Simulation summary

MgTiPt₆ (P4/mmm, #123) | DFT-r2SCAN | N(EF) including spin-orbit coupling: 0.69 per eV per atom | cohesive energy per atom with spin-orbit coupling (SOC): 5.45 eV atom⁻¹
HfZrBi (Pnma, #62) | DFT-r2SCAN | volume: 23.5 Å³/atom
(101) Ba₄Zr₃TiO₁₂ surface (P4/mmm, #123), top layer O (out of BaO), then TiO (out of TiO₂), O (out of BaO), ZrO (out of ZrO₂) and BaO, from the bulk band edges | DFT-HSE06 | E_vac − E_CBM: 3.63 eV
BiB2O4(OH) (P31), at 300 K | DFT-r2SCAN | 3rd-order/2nd-order force ratio in percent for thermal displacements with classical statistics: 12 | Γ_4ph as a percentage of Γ_total for heat-carrying phonons: 16 | percentage of lattice thermal conductivity from wave-like tunnelling: 37